Simulation summary

At the r2SCAN level, Pd21Ge8 (I4_1/a, No. 88) (300 K) (remark: metallic, and in good metals electrons carry most of the heat; the lattice part leaves out scattering by electrons, so may be too high) shows a κ_lat of 0.84 W/(m·K), a lattice contribution to thermal conductivity in the isotopically pure limit of 0.84 W/(m·K), a κph with boundary scattering for 100 nm grains of 0.80 W/(m·K), a thermal diffusivity α (lattice only) of 0.32 mm²/s, a volumetric heat capacity at constant volume of 2.65 MJ/(m³ K) and a heat-capacity-weighted mean anharmonic linewidth relative to frequency (%) of 5.7.
According to r²SCAN+rVV10, CsNdHgSe3 (Cmcm) (at 300 K) has a κL,a of 1.3 W/(m·K), a κL,b of 0.43 W/(m·K) and a lattice thermal conductivity κl in the c direction of 0.97 W/(m·K).
According to r2SCAN, RuLi3O4 (P2/c, No. 13) (300 K) has a κL,a of 3.4 W/(m·K), a κL,b of 3.4 W/(m·K) and a lattice thermal conductivity κl in the c direction of 4.1 W/(m·K).
According to r2SCAN, alpha-Y2NCl3 (300 K) has a κ_lat of 1.7 W/(m·K), a lattice contribution to thermal conductivity in the isotopically pure limit of 1.7 W/(m·K), a κph with boundary scattering for 100 nm grains of 1.5 W/(m·K), a thermal diffusivity α (lattice only) of 1.0 mm²/s, a volumetric heat capacity at constant volume of 1.69 MJ/(m³ K) and a heat-capacity-weighted mean anharmonic linewidth relative to frequency (%) of 3.9.
At the r2SCAN level, Al12W (Im-3, No. 204) (600 K) (remark: metallic, and in good metals electrons carry most of the heat; by r2SCAN, their part is 31 W/(m K) at 300 K; the lattice part leaves out scattering by electrons, so may be too high) shows a κ_lat of 2.7 W/(m·K), a lattice contribution to thermal conductivity in the isotopically pure limit of 2.7 W/(m·K), a κph with boundary scattering for 100 nm grains of 2.3 W/(m·K), a thermal diffusivity α (lattice only) of 1.1 mm²/s, a volumetric heat capacity at constant volume of 2.44 MJ/(m³ K) and a heat-capacity-weighted mean anharmonic linewidth relative to frequency (%) of 3.2.
According to r2SCAN, CuAgBa4O6 (Cmcm, No. 63) (600 K) has a κL,a of 2.0 W/(m·K), a κL,b of 1.7 W/(m·K) and a lattice thermal conductivity κl in the c direction of 1.8 W/(m·K).
According to r²SCAN+U, BiCrGeO6 (P42nm) (at 300 K) has a κ_lat of 16 W/(m·K), a lattice contribution to thermal conductivity in the isotopically pure limit of 16 W/(m·K), a κph with boundary scattering for 100 nm grains of 8.4 W/(m·K), a thermal diffusivity α (lattice only) of 5.8 mm²/s, a volumetric heat capacity at constant volume of 2.79 MJ/(m³ K) and a heat-capacity-weighted mean anharmonic linewidth relative to frequency (%) of 1.0.
According to r²SCAN+rVV10, In2AuCuTe4 (I-42m, No. 121) (300 K) has a κL,a of 0.92 W/(m·K), a κL,b of 0.92 W/(m·K) and a lattice thermal conductivity κl in the c direction of 0.75 W/(m·K).
At the r2SCAN level, YGeF7 (P2_1, No. 4) (300 K) shows a κL,a of 1.4 W/(m·K), a κL,b of 2.2 W/(m·K) and a lattice thermal conductivity κl in the c direction of 1.3 W/(m·K).
According to r²SCAN+U, Ba2Ni2ClF7 (P21/m) (at 300 K) has a κL,a of 1.3 W/(m·K), a κL,b of 2.1 W/(m·K) and a lattice thermal conductivity κl in the c direction of 1.5 W/(m·K).
According to r²SCAN+rVV10, Ba4As2Se (Fd-3m, No. 227) (300 K) has a κ_lat of 1.8 W/(m·K), a lattice contribution to thermal conductivity in the isotopically pure limit of 1.8 W/(m·K), a κph with boundary scattering for 100 nm grains of 1.4 W/(m·K), a thermal diffusivity α (lattice only) of 2.0 mm²/s, a volumetric heat capacity at constant volume of 0.90 MJ/(m³ K) and a heat-capacity-weighted mean anharmonic linewidth relative to frequency (%) of 1.4.
According to r²SCAN+rVV10, NbTaCu6Te8 (P-4m2, No. 115) (300 K) has a κL,a of 5.0 W/(m·K), a κL,b of 5.0 W/(m·K) and a lattice thermal conductivity κl in the c direction of 5.0 W/(m·K).
At the r2SCAN level, CN (Pnnm) (at 600 K) shows a κL,a of 120 W/(m·K), a κL,b of 99 W/(m·K) and a lattice thermal conductivity κl in the c direction of 270 W/(m·K).
According to r2SCAN, α-LiSiON (600 K) has a κ_lat of 9.9 W/(m·K), a lattice contribution to thermal conductivity in the isotopically pure limit of 10 W/(m·K), a κph with boundary scattering for 100 nm grains of 7.5 W/(m·K), a thermal diffusivity α (lattice only) of 2.7 mm²/s, a volumetric heat capacity at constant volume of 3.64 MJ/(m³ K) and a heat-capacity-weighted mean anharmonic linewidth relative to frequency (%) of 2.1.
According to r2SCAN, TiSc2CaO6 (R3, No. 146) (300 K) has a κL,a of 7.5 W/(m·K), a κL,b of 7.5 W/(m·K) and a lattice thermal conductivity κl in the c direction of 6.9 W/(m·K).
According to r2SCAN, KCrP2S7 (C2) (at 300 K) has a κ_lat of 0.74 W/(m·K), a lattice contribution to thermal conductivity in the isotopically pure limit of 0.74 W/(m·K), a κph with boundary scattering for 100 nm grains of 0.70 W/(m·K), a thermal diffusivity α (lattice only) of 0.50 mm²/s, a volumetric heat capacity at constant volume of 1.47 MJ/(m³ K) and a heat-capacity-weighted mean anharmonic linewidth relative to frequency (%) of 4.2.